compound & symmetry & theory & result & observed \\
\hline
orthorhombic AgAu$_5$ & Amm2, orthorhombic & DFT (r2SCAN) & distance to the convex hull 14 meV/atom; cohesive energy of the solid 3.36 eV/atom; DOS at the Fermi level 0.26 per eV per atom; bare electronic specific heat coefficient γ 3.60 mJ/(mol K²); theoretical density 17.27 g cm⁻³; ΔH$_f$ (incl. SOC) -0.025 eV/atom & - \\
tetragonal TaRu$_3$Ga$_2$ & P4/mmm, tetragonal & DFT (r2SCAN) & distance to the convex hull 66 meV/atom; cohesive energy of the solid 5.92 eV/atom; DOS at the Fermi level 0.29 per eV per atom; bare electronic specific heat coefficient γ 4.02 mJ/(mol K²); theoretical density 12.08 g cm⁻³; ΔH$_f$ (incl. SOC) -0.498 eV/atom & - \\
orthorhombic BaAm$_2$S$_4$ & Pnma, orthorhombic & r²SCAN+rVV10 & distance to the convex hull 1 meV/atom; cohesive energy of the solid 5.00 eV/atom; DOS at the Fermi level 0.51 per eV per atom; bare electronic specific heat coefficient γ 8.40 mJ/(mol K²); theoretical density 6.79 g cm⁻³; ΔH$_f$ (incl. SOC) -2.206 eV/atom & - \\
BaZn4Ga2 & Cmmm & DFT (r2SCAN) & distance to the convex hull 92 meV/atom; cohesive energy of the solid 2.19 eV/atom; DOS at the Fermi level 0.30 per eV per atom; bare electronic specific heat coefficient γ 5.04 mJ/(mol K²); theoretical density 6.50 g cm⁻³ & - \\
trigonal La$_2$Ag$_6$Zn & P-3m1, trigonal & DFT (r2SCAN) & distance to the convex hull 77 meV/atom; cohesive energy of the solid 3.15 eV/atom; DOS at the Fermi level 0.62 per eV per atom; bare electronic specific heat coefficient γ 13.14 mJ/(mol K²); theoretical density 8.42 g cm⁻³ & - \\
tetragonal Ta$_5$W$_4$Rh & P4/mmm, tetragonal & DFT (r2SCAN) & distance to the convex hull 28 meV/atom; cohesive energy of the solid 7.90 eV/atom; DOS at the Fermi level 0.53 per eV per atom; bare electronic specific heat coefficient γ 12.4 mJ/(mol K²); theoretical density 17.39 g cm⁻³; ΔH$_f$ (incl. SOC) -0.190 eV/atom & - \\
Ca2Ag3Zn4Al & P-4m2 & DFT (r2SCAN) & distance to the convex hull 60 meV/atom; cohesive energy of the solid 2.44 eV/atom; DOS at the Fermi level 0.46 per eV per atom; bare electronic specific heat coefficient γ 10.9 mJ/(mol K²); theoretical density 5.78 g cm⁻³ & - \\
tetragonal YTiPt$_6$ & P4/mmm, tetragonal & DFT (r2SCAN) & distance to the convex hull 0.0 meV/atom; cohesive energy of the solid 6.36 eV/atom; DOS at the Fermi level 0.42 per eV per atom; bare electronic specific heat coefficient γ 7.84 mJ/(mol K²); theoretical density 16.85 g cm⁻³; ΔH$_f$ (incl. SOC) -0.969 eV/atom & - \\
rhombohedral Zr$_2$PS & R3m, rhombohedral & DFT (r2SCAN) & distance to the convex hull 100 meV/atom; cohesive energy of the solid 6.04 eV/atom; DOS at the Fermi level 0.68 per eV per atom; bare electronic specific heat coefficient γ 6.36 mJ/(mol K²); theoretical density 5.53 g cm⁻³ & - \\
tetragonal Fe$_4$Co$_2$GeSi & P-4m2, tetragonal & DFT (r2SCAN) & distance to the convex hull 49 meV/atom; cohesive energy of the solid 4.78 eV/atom; DOS at the Fermi level 0.65 per eV per atom; bare electronic specific heat coefficient γ 12.24 mJ/(mol K²); theoretical density 8.23 g cm⁻³ & - \\
CeTiGe & P4/nmm & DFT (r2SCAN) & distance to the convex hull 20 meV/atom; cohesive energy of the solid 4.88 eV/atom; DOS at the Fermi level 1.13 per eV per atom; bare electronic specific heat coefficient γ 7.95 mJ/(mol K²); theoretical density 6.35 g cm⁻³ & Sommerfeld coefficient = 270 mJ/(mol K²) (tetragonal, heavy-fermion, low-temperature constant C/T, specific heat) \\
tetragonal Mo$_3$B$_2$ & P4/mbm, tetragonal & DFT (r2SCAN) & distance to the convex hull 21 meV/atom; cohesive energy of the solid 6.25 eV/atom; DOS at the Fermi level 0.47 per eV per atom; bare electronic specific heat coefficient γ 5.50 mJ/(mol K²); theoretical density 9.05 g cm⁻³ & density = 9.071 g/cm³ (X-ray density) \\
tetragonal Nd$_2$Ni$_2$In & P4/mbm, tetragonal & DFT (r2SCAN) & distance to the convex hull 25 meV/atom; DOS at the Fermi level 0.64 per eV per atom; bare electronic specific heat coefficient γ 7.55 mJ/(mol K²); theoretical density 8.04 g cm⁻³ & - \\
orthorhombic Cu$_3$AsTe$_4$ & Pmn2$_1$, orthorhombic & r²SCAN+rVV10 & distance to the convex hull 24 meV/atom; cohesive energy of the solid 3.21 eV/atom; DOS at the Fermi level 0.39 per eV per atom; bare electronic specific heat coefficient γ 7.44 mJ/(mol K²); theoretical density 6.19 g cm⁻³; ΔH$_f$ (incl. SOC) -0.029 eV/atom & - \\
monoclinic La$_2$PdCu & P2$_1$/m, monoclinic & DFT (r2SCAN) & distance to the convex hull 14 meV/atom; cohesive energy of the solid 4.45 eV/atom; DOS at the Fermi level 0.94 per eV per atom; bare electronic specific heat coefficient γ 8.84 mJ/(mol K²); theoretical density 7.29 g cm⁻³ & - \\
orthorhombic Ca$_3$Ni$_2$Ge$_2$ & Pbcm, orthorhombic & DFT (r2SCAN) & distance to the convex hull 2 meV/atom; cohesive energy of the solid 3.90 eV/atom; DOS at the Fermi level 0.36 per eV per atom; bare electronic specific heat coefficient γ 5.95 mJ/(mol K²); theoretical density 4.46 g cm⁻³ & - \\